crystal & space group & system & functional & remark & result \\
\hline
PbSi₃O₈ & #10 & - & PET-OMat-S (machine-learned potential) & - & direction-averaged lattice contribution to the thermal conductivity at 300 K 13.74 W/mK; κ_l,avg (300 K, no isotope scattering) 13.80 W/mK \\
Co₄NiPt₄Cu & #8 & at 4.5 GPa & DFT-PBEsol & - & total magnetic moment per atom 0.9 μB per atom \\
Pb2GdAl3O8 & Pn-3m & - & DFT-r2SCAN & - & formation energy relative to the convex hull 22 meV per atom; atomization energy per atom 5.88 eV/atom; D_calc 6.08 g cm⁻³; SOC-corrected formation energy -2.758 eV/atom \\
LiMn3(HSeO3)6(SeO3)2 & R-3 & - & r2SCAN+U shifted to the HSE06 gap & - & E_onset (direct absorption, α = 1/μm) 3.41 eV; calculated absorption onset relative to the band gap 0.13 eV; E_onset (direct absorption, α = 10/μm) 4.68 eV; direct absorption coefficient at 589 nm 0.00 per μm; photovoltaic efficiency limit of a 0.5 μm film from direct optical transitions 1.7 % \\
tetragonal Cu₂ZnGeTe₄(001) with a tetragonal WB(112) overlayer & - & - & r2SCAN+rVV10 & - & shortest nearest-neighbour distance across the interface 2.06 Å; interface dipole barrier -0.328 eV \\
monoclinic zirconia & - & Nb_Zr–La_Zr pair & DFT-HSE06 & the host may rearrange around La_Zr–Nb_Zr(+2) & total magnetisation (charge state +2) 2 μB \\
Ga₄BPAs₄ & #44 & (100) in-plane biaxial strain of +1% & DFT-r2SCAN & - & average volume per atom 21 Å³/atom \\
Sr₇Mn₄O₁₂ & #14 & - & r2SCAN+U & - & formation energy from the elements -2.7 eV/atom \\
CdIn₄As₄Se & #160 & Sn_In defect, 3a site (0, 0, 0.4), most favorable growth conditions for the defect & r2SCAN+rVV10 with HSE06 band edges & Its formation energy is below zero at every Fermi level, so either the crystal takes up this defect in bulk, or a competing phase that would limit it isn't listed & energy of defect formation with the Fermi level at the gap centre -0.46 eV \\
K₂GeSe₃ & #2 & As_Se defect, 2i position, fractional coordinates 0.28, 0.96, 0.47 & DFT-HSE06 & - & ε(0/1+) − E_v 0.95 eV; E_c − ε(0/1+) 1.72 eV; ε(1−/0) − E_v 1.42 eV; E_c − ε(1−/0) 1.25 eV \\
Ti₆GaSn & #187 & - & DFT-PBEsol & - & formation energy from the elements -0.3 eV/atom \\
LaNiIrSn₂ & #129 & - & DFT-HSE06 & - & calculated bandgap energy 0.0 eV \\
RaCdOTe & #186 & - & r2SCAN+rVV10 shifted to the HSE06 gap & - & ordinary index n_o at 589 nm (E ⊥ c) 2.60; index of refraction along c at a wavelength of 589 nm 2.35 \\
La₅Ge₃ & #193 & - & optB86b-vdW & - & formation energy from the elements -0.7 eV/atom \\
HfTi3N & C2/m & (10-1) surface & DFT-r2SCAN & - & specific surface energy 2.1 J m⁻² \\
Tl₃Hg₂USe₆ & #12 & - & r2SCAN+rVV10 & - & formation energy relative to the convex hull 18 meV per atom; atomization energy per atom 3.21 eV/atom; D_calc 8.35 g cm⁻³; SOC-corrected formation energy -0.625 eV/atom \\